Simulation summary

Formula; Symmetry; System; Theory; Remark; Result
pyrite-type N2Si; -; -1.2% equibiaxial strain in (001); r²SCAN; -; "strain-induced change in total energy 5.885 meV per atom; half-trace of the in-plane stress tensor (compression negative) -11.07 GPa"
luzonite-type In0.25Ga0.75As; -; O substituting for As, at the defect's most favorable μ limit; r²SCAN+rVV10 with HSE06 band edges; -; "formation energy at the VBM for charge state +1 1.47 eV; formation energy at the VBM for charge state 0 2.33 eV; formation energy at the VBM for charge state -1 2.85 eV"
GdN3W; P21/m; -; r²SCAN; -; "mean atoms-in-molecules (AIM) charge on Gd 2.05 e; mean atoms-in-molecules (AIM) charge on W 2.55 e; mean atoms-in-molecules (AIM) charge on N -1.53 e"
hexagonal antiperovskite Ba3BiN; -; -; r²SCAN+rVV10; -; formation energy -1.08 eV per atom
monoclinic HfO2; P21/c; complex formed by Ba substituting for Hf and N substituting for O; r²SCAN; the host may rearrange around Ba_Hf(0); E_bind for Ba_Hf⁰ + N_O²⁺ -> (Ba_Hf–N_O)²⁺ (isolated defects minus complex) 3.07 eV
Ca3GaP3; Cmce; temp. 300 K; r²SCAN; -; "κ_ph ∥ a 2.6 W/(m·K); b-axis lattice thermal conductivity 2.7 W/(m·K); c-axis lattice thermal conductivity 3.2 W/(m·K)"
S2Sc5; C2/c; -; r²SCAN; -; "imaginary part of the interband dielectric function at 0.5 eV 56; imaginary part of the interband dielectric function at 0.75 eV 40; imaginary part of the interband dielectric function at 1 eV 28; imaginary part of the interband dielectric function at 1.25 eV 22; imaginary part of the interband dielectric function at 1.5 eV 16; imaginary part of the interband dielectric function at 2 eV 12"
Ba2YAg3Bi4; P-4m2; -; r²SCAN+rVV10; -; "R(450 nm) 45 %; R(550 nm) 38 %; R(633 nm) 40 %; R(650 nm) 40 %"
Rb2GeAs2; Ibam; -; PET-MAD-S 1.6 (machine-learned potential); -; K_0 21 GPa
C16H12ClNO2S; Cc; -; r²SCAN+rVV10; -; "N 2p PDOS per atom integrated over occupied states 3.6; mean energy of the filled nitrogen 2p states measured from the valence band edge -5.86 eV; S 3p PDOS per atom integrated over occupied states 3.8; mean energy of the filled sulfur 3p states measured from the valence band edge -3.31 eV; Cl 3p PDOS per atom integrated over occupied states 5.0; mean energy of the filled chlorine 3p states measured from the valence band edge -3.58 eV"
As2Cs4MnS8; P-1; -; r²SCAN+rVV10; -; "conduction-band density-of-states effective mass 2.7 m₀; effective DOS N_c (T = 300 K) 1.1e+20 per cm³; E(next same-spin CB) − E(lowest CB) 0.04 eV; density-of-states mass m_d* for holes 15 m₀; effective valence band density of states (300 K) 1.4e+21 per cm³; energy offset ΔE to the next same-spin valence band 0.00 eV"
NPt2Zr4; Fd-3m; -; r²SCAN; without LO-TO splitting; highest optical phonon frequency at Γ 474 cm⁻¹